## CO2 (P42/mnm), at 2 GPa
PBEsol+D3(BJ) results
calculated minimum direct band gap: 7.644 eV

## Zn2BiSbO6 (R-3, No. 148)
WC results
calculated minimum direct band gap: 2.378 eV

## RbYS2 (R-3m, No. 166)
HSE06@PBE results
calculated minimum direct band gap: 4.051 eV

## CsInMo2O8 (P-3m1, No. 164), -1.2% uniaxial strain along [11-20]
PBEsol results
calculated minimum direct band gap: 4.105 eV

## C2N2S (Cmce, No. 64), on the lattice of C2N2Se
optB86b-vdW results
calculated minimum direct band gap: 3.905 eV

## ScAsS2 (P1, No. 1)
PBEsol results
calculated minimum direct band gap: 1.171 eV

## Ba2Y2O4IBr (P4mm, No. 99)
HSE06 results
calculated minimum direct band gap: 4.085 eV

## CsPbBr3 (Amm2, No. 38)
HSE06@PBE results
calculated minimum direct band gap: 2.239 eV